DFT results

At the PBEsol level, monoclinic TiZrN$_2$ (P2/m, No. 10) shows a unit-cell volume of 42.77 Å³, a number of formula units Z of 1 and a volume per atom of 10.69 Å³.
According to r²SCAN, Ti4CoBi2 (I4/mcm) has a cell volume V of 539.3 Å³ and a number of formula units Z of 4.
At the r²SCAN level, hexagonal InAu$_6$Mg (P$\bar{6}$m2, No. 187) shows a unit cell volume of 142.8 Å³ and a number of atoms in the cell of 8.
At the CHGNet 0.3.0 (machine-learned potential) level, tetragonal CrWO$_6$ (P4/nmm, No. 129) shows a volume of the conventional unit cell (Z = 2) of 243.1 Å³.
According to HSE06, BiAl(BO3)2 (R-3) has a conventional cell volume (hexagonal axes, Z = 3) of 305.1 Å³.
According to MACE-MPA-0 (machine-learned potential), rhombohedral CoMnV$_2$As$_2$ (R3m, No. 160) has a conventional cell volume (hexagonal axes) of 259.4 Å³ and a number of atoms in the cell of 18.
According to PBEsol, ilmenite SnTiO$_3$ has a unit-cell volume (hexagonal axes, Z = 6) of 460.8 Å³.
According to r²SCAN, triclinic YSiAs$_2$F$_{13}$ (P1, No. 1) has a cell volume V of 232.4 Å³ and a number of formula units Z of 1.